Calculated properties

Crystal  Space group  Functional  Vzz at the Cu nucleus [×10²¹ V/m²]  Asymmetry parameter of the electric field gradient at Cu  Unsigned quadrupole coupling constant (QCC) of Cu [MHz]  Highest NQR transition frequency for Cu [MHz]  Vzz at the Cd nucleus [×10²¹ V/m²]  Asymmetry parameter of the electric field gradient at Cd
Cu2CdTe3O8Cl2  P2/c  r2SCAN+U+rVV10  -12.1  0.14  64.5  32.3  4.28  0.80